{"compound": "NaLaTi2O6", "space_group": "R32", "method": "G0W0@r2SCAN (with r2SCAN's spin-orbit coupling added)", "calculated smallest direct gap from G0W0 with spin-orbit coupling [eV]": 3.88, "calculated offset of the smallest direct gap above the band gap in G0W0 with SOC [eV]": 0.08}
{"compound": "MgSe", "space_group": "P63/mmc", "method": "G0W0@r2SCAN (with r2SCAN's spin-orbit coupling added)", "calculated smallest direct gap from G0W0 with spin-orbit coupling [eV]": 3.79, "calculated offset of the smallest direct gap above the band gap in G0W0 with SOC [eV]": 0.00}
{"compound": "AgIn2AsS2", "space_group": "I-4m2", "method": "G0W0@r2SCAN (with r2SCAN's spin-orbit coupling added)", "calculated smallest direct gap from G0W0 with spin-orbit coupling [eV]": 0.67, "calculated offset of the smallest direct gap above the band gap in G0W0 with SOC [eV]": 0.00}
{"compound": "Ga4Se3S", "space_group": "P3m1", "method": "G0W0@r2SCAN (with r2SCAN's spin-orbit coupling added)", "calculated smallest direct gap from G0W0 with spin-orbit coupling [eV]": 2.29, "calculated offset of the smallest direct gap above the band gap in G0W0 with SOC [eV]": 0.00}
{"compound": "cubic perovskite BZO", "method": "G0W0@r2SCAN (with r2SCAN's spin-orbit coupling added)", "calculated smallest direct gap from G0W0 with spin-orbit coupling [eV]": 5.40, "calculated offset of the smallest direct gap above the band gap in G0W0 with SOC [eV]": 0.28}
{"compound": "GaAsSe3", "space_group": "Cmc2_1", "method": "G0W0@r2SCAN (with r2SCAN's spin-orbit coupling added)", "calculated smallest direct gap from G0W0 with spin-orbit coupling [eV]": 1.47, "calculated offset of the smallest direct gap above the band gap in G0W0 with SOC [eV]": 0.70}
{"compound": "Be2GaAlSbAsTe2", "space_group": "R3m", "method": "G0W0@r2SCAN (with r2SCAN's spin-orbit coupling added)", "calculated smallest direct gap from G0W0 with spin-orbit coupling [eV]": 1.58, "calculated offset of the smallest direct gap above the band gap in G0W0 with SOC [eV]": 0.21}
{"compound": "KInTe2", "space_group": "I4/mcm", "method": "G0W0@r2SCAN (with r2SCAN's spin-orbit coupling added)", "calculated smallest direct gap from G0W0 with spin-orbit coupling [eV]": 2.45, "calculated offset of the smallest direct gap above the band gap in G0W0 with SOC [eV]": 0.37}